DFT results

Calculations on YSc4Mg (P4/mmm) with r2SCAN meta-GGA yield an interband ε2 at 0.5 eV of 53, an interband ε2 at 0.75 eV of 34, an interband ε2 at 1 eV of 28, an interband ε2 at 1.25 eV of 24, an interband ε2 at 1.5 eV of 19 and an interband ε2 at 2 eV of 16.
With r2SCAN meta-GGA, we obtain for Y2Pt3AgGa4 (P-4m2) an interband ε2 at 3 eV of 7.4 and an interband ε2 at 5 eV of 7.4.